Calculated properties

Formula & Theory & Remark & Result \\
\hline
interface between Al0.9La0.1O1.5 and GaN & r²SCAN with hybrid band edges & a learned potential made the glass & valence band discontinuity (barrier for holes) 1.343 eV \\
Bi2O2Te (103) covered by TiO (201) & r²SCAN+rVV10 with HSE06 band edges & this method failed a lab check: a barrier's change between two metals on one substrate & p-type SBH 0.340 eV \\
amorphous Nb2Si2O9 on InGaSb2 & r²SCAN with hybrid band edges & a learned potential made the glass; this method failed its lab check & valence band discontinuity (barrier for holes) 4.547 eV \\
CaTi on top of HfO2 & r²SCAN with HSE06 band edges & a learned potential made the glass; doubtful & p-type SBH 4.592 eV \\
crystalline TaTiN2 on top of HfSiO4 & r²SCAN with HSE06 band edges & a learned potential made the glass; doubtful & p-type SBH 3.501 eV \\
K2MgH4 (001) covered by YRh2 (100) & r²SCAN+rVV10 with HSE06 band edges & this method failed a lab check: a barrier's change between two metals on one substrate & p-type SBH 3.69 eV \\
CaSi on amorphous ZrO2 & r²SCAN with HSE06 band edges & a learned potential made the glass; doubtful & p-type SBH 4.342 eV \\
Os3Pd on top of ZrO2 & r²SCAN with HSE06 band edges & a learned potential made the glass; doubtful & p-type SBH 3.397 eV \\
crystalline Hf3ZrC4 on top of ZrO2, with 4.5 O/nm² at the interface & r²SCAN with HSE06 band edges & a learned potential made the glass; doubtful & p-type SBH 4.482 eV \\
Os3Be on top of Al2O3 & r²SCAN with HSE06 band edges & a learned potential made the glass; doubtful & p-type SBH 4.099 eV \\
AgCd on amorphous ZrO2 & r²SCAN with HSE06 band edges & a learned potential made the glass; doubtful & p-type SBH 3.96 eV \\
BiSe2 (100) covered by tetragonal YSi2 (001) & r²SCAN+rVV10 with HSE06 band edges & this method failed a lab check: a barrier's change between two metals on one substrate & p-type SBH 0.426 eV \\